Calculated properties

Within r2SCAN+rVV10, hexagonal PdCa6Sb2 (P-62m) is found to have a ρλ along the worst axis of 114 ×10⁻¹⁶ Ω m² and a degree of spin polarization of the current of 2 %.
Within r2SCAN meta-GGA, orthorhombic Sn8PtLa4 (Pmm2) is found to have a ρλ along the worst axis of 118 ×10⁻¹⁶ Ω m².
CaFeSi2 (P21/m) was studied in r2SCAN meta-GGA, where its ρλ along the worst axis equals 54.2 ×10⁻¹⁶ Ω m².
monoclinic BiNiZr2 (P2_1/m) was studied in r2SCAN meta-GGA, where its ρλ along the worst axis equals 50.3 ×10⁻¹⁶ Ω m².
Within r2SCAN meta-GGA, tetragonal cuprous phosphate (I-42m) is found to have a ρλ along the worst axis of 245 ×10⁻¹⁶ Ω m².
Within r2SCAN meta-GGA, Fe2RhO (P3m1) is found to have a ρλ along the worst axis of 310 ×10⁻¹⁶ Ω m².
tetragonal Ga2IrRhFe2Ti2 (P-4m2) was studied in r2SCAN meta-GGA, where its ρλ along the worst axis equals 873 ×10⁻¹⁶ Ω m².
Within r2SCAN meta-GGA, trigonal AuHf3CN (P-3m1) is found to have a ρλ along the worst axis of 46.8 ×10⁻¹⁶ Ω m².
Within r2SCAN+rVV10, tetragonal Bi5PdBa8 (I-4) is found to have a ρλ along the worst axis of 62.7 ×10⁻¹⁶ Ω m².
orthorhombic Zn10Ni2Y (Cmcm) was studied in r2SCAN meta-GGA, where its ρλ along the worst axis equals 17.0 ×10⁻¹⁶ Ω m².
Within r2SCAN meta-GGA, BaRh3Ge6 (Cmcm) is found to have a ρλ along the worst axis of 95.7 ×10⁻¹⁶ Ω m².
Within r2SCAN meta-GGA, C14 YOs2 (P63/mmc) is found to have a ρλ along the worst axis of 12.6 ×10⁻¹⁶ Ω m².
Within r2SCAN meta-GGA, monoclinic Al3Ag8La3 (C2/m) is found to have a ρλ along the worst axis of 31.3 ×10⁻¹⁶ Ω m².
Within r2SCAN meta-GGA, orthorhombic Ga5InMg7 (Imm2) is found to have a ρλ along the worst axis of 19.3 ×10⁻¹⁶ Ω m².
Ca2ScRh4Sb3 (P-4m2) was studied in r2SCAN meta-GGA, where its ρλ along the worst axis equals 25.3 ×10⁻¹⁶ Ω m².
Within r2SCAN meta-GGA, monoclinic Al3Ta2Zr4C3 (C2/c) is found to have a ρλ along the worst axis of 28.5 ×10⁻¹⁶ Ω m².
Within r2SCAN meta-GGA, monoclinic Zn2La2N3 (C2/m) is found to have a ρλ along the worst axis of 135 ×10⁻¹⁶ Ω m².
Within r2SCAN meta-GGA, orthorhombic SrC8 (Fddd) is found to have a ρλ along the worst axis of 90.7 ×10⁻¹⁶ Ω m².
orthorhombic CdEu2P2 (Cmc2_1) was studied in r2SCAN+rVV10, where its ρλ along the worst axis equals 636 ×10⁻¹⁶ Ω m² and its degree of spin polarization of the current equals 100 %.
orthorhombic MoNb2Zr (Immm) was studied in r2SCAN meta-GGA, where its ρλ along the worst axis equals 9.91 ×10⁻¹⁶ Ω m².
monoclinic Y5Te5Se2 (C2/m) was studied in r2SCAN+rVV10, where its ρλ along the worst axis equals 252 ×10⁻¹⁶ Ω m².
Within r2SCAN meta-GGA, monoclinic Al3AuLa3 (C2/m) is found to have a ρλ along the worst axis of 43.3 ×10⁻¹⁶ Ω m².
Within r2SCAN meta-GGA, θ-Ga2Cu (P4/mmm) is found to have a ρλ along the worst axis of 13.1 ×10⁻¹⁶ Ω m².
Within r2SCAN meta-GGA, tetragonal Al4ZnCu3La2 (P-4m2) is found to have a ρλ along the worst axis of 21.2 ×10⁻¹⁶ Ω m².